Crystal & Symmetry & Case & Theory & Result \\
\hline
monoclinic Sn$_{2}$Zn$_{2}$As$_{3}$Sb & C2, monoclinic & (001)-plane biaxial strain: -2.4% & DFT-HSE06 & volume per atom 26 Å^3/atom \\
thortveitite-type Sc$_{2}$Ge$_{2}$O$_{7}$ & - & gap: G0W0 & the Bethe-Salpeter equation (on r2SCAN's bands) & lowest singlet exciton binding energy from the Bethe–Salpeter equation 1.177 eV; energy of the first bright exciton relative to the lowest singlet exciton 0.000 meV; offset above S$_{1}$ of the lowest singlet exciton that is not optically dark 0.000 meV; total oscillator strength density of the lowest-lying bright exciton 0.33 per nm³; oscillator strength of the first bright exciton along its strongest polarization direction 1.0 per nm³; ΔE$_{ST}$ 49.5 meV \\
cubic PtHf$_{3}$ & Pm$\bar{3}$n, cubic & - & SCAN & N(E) within ~0.2 eV of E$_{F}$ 1.078 states/eV per atom \\
tetragonal Ga$_{7}$Ir$_{2}$Sc & I4/mmm, tetragonal & - & DFT-r2SCAN & CIE L* 76; CIE 1976 a* coordinate 0.00; b* value -1; chroma C* 2 \\